First-principles data

Crystal & Symmetry & Case & Functional & Result \\
\hline
W2V2S5Se3 & P3m1 & - & rev-vdW-DF2 & density of states within about 0.4 eV of the Fermi level 0.284 states/eV per atom; spin polarisation near the Fermi level -21.48 %; largest spin moment on one atom 0.781 μB \\
MgZn2WN4 & I-42m & electrons & r2SCAN+SOC & highest power factor over relaxation time (with a coefficient of at least 100 microvolt per K, 300 K) 3.8 ×10¹⁰ W/(m K² s); highest power factor over relaxation time (with a coefficient of at least 100 microvolt per K, 600 K) 13 ×10¹⁰ W/(m K² s) \\
Li3Au & Fm-3m & - & r2SCAN+D3(BJ)-ATM & density of states within about 0.2 eV of the Fermi level 0.301 states/eV per atom; mean Fermi velocity 7.830 10⁵ m/s; Drude plasma energy (mean over directions) 6.149 eV; resistivity times mean free path, ρλ (mean over directions) 12.34 10⁻¹⁶ Ω m² \\
KNpO₂(CO₃) & P6₃/mmc, #194 & - & r2SCAN shifted to the HSE06 gap & refractive index at 589 nm (across c) 1.67; refractive index at 589 nm (along c) 1.82 \\
L12 Ni₃Sn & Pm3̄m, #221 & ε_[001] = -2.4%, uniaxial & GGA-PBEsol & mean Fermi velocity 1.574 10⁵ m/s; energy relative to the unstrained cell 3.864 meV/atom; uniaxial stress, positive in tension -4.079 GPa \\
KMnSn₂Cl₈ & P1̄, #2 & - & r2SCAN+U+rVV10 & sizes of spin moments (with spin-orbit coupling, Mn) 3.77 μB; net spin moment (with spin-orbit coupling) 4.00 μB per formula unit \\
Gd₂ZnO₄ & C2/m, #12 & - & r2SCAN shifted to the HSE06 gap & refractive index at 589 nm (nearly perpendicular to the bc plane) 1.96; refractive index at 589 nm (along b) 1.98; refractive index at 589 nm (at 5° from c) 2.00 \\
cesium hexaiodotellurate(IV) & Fm3̄m, #225 & - & SCAN & energy of formation -0.94 eV/atom \\